Simulation summary

According to r²SCAN+rVV10, Cd2Al6Te11 (P1) has a volume of the unit cell (19 atoms) of 610.3 Å³ and a volume per atom of 32.12 Å³.
At the r2SCAN level, CaLi$_{2}$O (P4/nmm) shows a cell volume V (24 atoms) of 415.7 Å³.
At the PBE level, HfLi$_{8}$O$_{6}$ (R$\bar{3}$) shows a cell volume V (hexagonal axes) of 404.4 Å³ and a number of atoms in the cell of 45.
According to PBEsol, SnSiO$_{4}$ (Fmmm) has a unit-cell volume of 1104 Å³ and a number of formula units Z of 8.
According to r²SCAN+D3(BJ), HfZrTiS4Se2 (Cm) has a unit cell volume of 401.8 Å³ and a number of formula units Z of 2.
At the rVV10 level, TiSi$_{2}$O$_{6}$ (C2) shows a cell volume of 255.6 Å³ and a number of formula units Z of 2.
At the BEEF-vdW level, SnHf$_{3}$H (Pm$\bar{3}$m) shows a cell volume V of 87.94 Å³ and a number of formula units Z of 1.
At the rSCAN level, gold shows a unit cell volume of 70.22 Å³, a number of atoms in the cell of 4 and a volume per atom of 17.55 Å³.
At the PBE level, Ta2Nb2AsP3 (C2) shows a conventional cell volume (16 atoms) of 261.7 Å³.
At the PBEsol level, Zn$_{2}$PdCo (Fm$\bar{3}$m) shows a cell volume V of 200.5 Å³ and a number of atoms in the cell of 16.
At the r²SCAN+rVV10 level, silicon monotelluride (P$\bar{3}$m1) shows a unit cell volume of 206.3 Å³ and a number of atoms in the cell of 8.
According to GAM, WMoRhRu (Pmmm) has a unit cell volume (4 atoms) of 59.15 Å³.
At the PET-MAD-S 1.6 (machine-learned potential) level, 15R-ZnS (R3m) shows a cell volume V (hexagonal axes, 30 atoms) of 587.6 Å³ and a volume per atom of 19.59 Å³.
According to r2SCAN, Zr12C6AsP2Se3 (P-62m) has a unit cell volume (24 atoms) of 390.6 Å³.
At the r2SCAN level, FeLi$_{3}$Si$_{2}$O$_{7}$ (P6$_{3}$) shows a volume of the conventional unit cell of 811.2 Å³ and a number of formula units Z of 6.
At the PBE+D3(BJ) level, ordered AlTe$_{0.5}$Se$_{0.5}$ (R3m) shows a cell volume (hexagonal axes, 12 atoms) of 329.3 Å³.
According to r2SCAN, SnLaO$_{2}$Br (I4mm) has a volume of the conventional unit cell of 210.8 Å³ and a number of formula units Z of 2.
According to LDA, Na2LiTlI4 (Cmmm) has a unit cell volume of 496.5 Å³ and a number of atoms in the cell of 16.
At the r²SCAN+rVV10 level, CuCl$_{4}$ (P2$_{1}$/c) shows a unit cell volume (Z = 4) of 463.0 Å³ and a volume per atom of 23.15 Å³.
According to r2SCAN, Ca$_{2}$H$_{2}$S$_{3}$ (R$\bar{3}$m) has a unit cell volume (hexagonal axes) of 426.1 Å³ and a number of atoms in the cell of 21.
At the r2SCAN level, Pt$_{2}$FeW (Pmmm) shows a cell volume V of 58.32 Å³ and a number of atoms in the cell of 4.
At the PET-OMat-S (machine-learned potential) level, Co$_{2}$VSi (Fm$\bar{3}$m) shows a cell volume (16 atoms) of 182.5 Å³ and a volume per atom of 11.40 Å³.
According to PBE+SOC, cubic PbTiO3 (Pm-3m) has a cell volume (Z = 1) of 62.12 Å³.
At the PBEsol+D3(BJ) level, Ga2SeS (P63mc) shows a unit-cell volume of 175.2 Å³ and a number of atoms in the cell of 8.
According to LDA, FeInO$_{3}$ (P6$_{3}$/mmc) has a cell volume V of 108.3 Å³ and a number of atoms in the cell of 10.
At the r2SCAN level, SnGa$_{2}$AuSr (Imm2) shows a unit cell volume (Z = 2) of 231.7 Å³.
According to rigid-ion Morse (force field), Ti$_{2}$GeO$_{6}$ (C222) has a cell volume V (18 atoms) of 332.5 Å³.
According to r2SCAN, ZnGa2S4 (P-42m) has a conventional cell volume of 145.1 Å³ and a number of formula units Z of 1.
According to r²SCAN+U, Co$_{2}$Cs$_{2}$O$_{5}$ (C2/m) has a unit cell volume (18 atoms) of 308.2 Å³.
According to PBE, zirconium germanate (Pmn2$_{1}$) has a unit cell volume of 137.1 Å³ and a number of formula units Z of 2.
At the r²SCAN+rVV10 level, Bi$_{3}$Sn (Pmm2) shows a unit-cell volume (Z = 1) of 133.3 Å³ and a volume per atom of 33.32 Å³.
According to LDA, indium(III) phosphide has a unit cell volume (8 atoms) of 198.5 Å³.